Simulation summary

BaCaCdP₂ in Cmc2₁ / r²SCAN / volume of the unit cell 533.7 Å³ / number of atoms in the cell 20
ZnGaAlO₄ in Imma / r²SCAN / volume of the unit cell (Z = 4) 276.4 Å³